First-principles data

We ran r2SCAN+rVV10 on R-3m RbLaSe2(10-14) on Pnma Ca2Ge(100) and found that its work of separation is 0.914 J/m², its shortest distance across is 2.77 Å and its interface dipole is 0.101 eV. When rhombohedral Mg3Zn2Se5 (space group R-3m) is calculated with HSE06, the lowest optical phonon at the zone centre (negative if imaginary) is 40.39 cm⁻¹. We ran HSE06 on tetragonal RuNiCuAl2 (space group I4mm) (-1.2% uniaxial strain along [110]) and found that its theoretical band gap is 0.00 eV. When orthorhombic Zr2NiIr (space group Pmn21) is calculated with r2SCAN, the states at Fermi level with spin-orbit coupling is 0.86 per eV per atom and the cohesive energy with spin-orbit coupling is 6.26 eV/atom. We ran r2SCAN on BaGe2O5 (space group Cmce) (at 300 K) and found that its frequency below which heat is carried (50%) is 59 cm-1 and its frequency below which heat is carried (90%) is 246 cm-1. We ran r2SCAN on monoclinic In8Sn3Bi2 (space group C2/m) and found that its states at the Fermi level is 0.47 per eV per atom. When monoclinic Ca2ZrSnN4 (space group P2/m) (at 2 GPa) is calculated with HSE06, the volume is 13.0 Å³/atom. When monoclinic PdSO3 (space group P21/m) (at 300 K) is calculated with r2SCAN+rVV10, the isochoric heat capacity is 2.04 MJ/(m³ K). We ran HSE06 on orthorhombic K2SrF4 (space group Pbam) and found that its theoretical band gap is 8.09 eV. We ran r2SCAN on tetragonal CaPdCuP2 (space group I-4m2) and found that its volume is 16.1 Å³/atom. We ran PBE0 on C at the N position next to B at the Si position in sinoite (Si2N2O) (remark: B_Si–C_N can rearrange into a lower defect) and found that its binding energy (positive if they attract) (B_Si(0) + C_N(0) → B_Si–C_N(0)) is 0.70 eV, its binding energy (positive if they attract) (B_Si(-1) + C_N(0) → B_Si–C_N(-1)) is 0.32 eV and its binding energy (positive if they attract) (B_Si(-1) + C_N(-1) → B_Si–C_N(-2)) is -1.10 eV. We ran HSE06+D3 on orthorhombic Mo3Po2S4 (space group Cmcm) and found that its formation energy is -0.66 eV/atom.